DFT results

[DFT (r2SCAN)] B2IrTa2 (Immm): electric field gradient Vzz at Ta = -4.84 ×10²¹ V/m², magnitude of CQ(Ta) = 371 MHz, highest zero-field quadrupole resonance frequency of the Ta nuclei = 78.2 MHz, electric field gradient Vzz at B = -0.34 ×10²¹ V/m²
[DFT (r2SCAN)] AsNbSc (Pnma): computed bandgap = 0.00 eV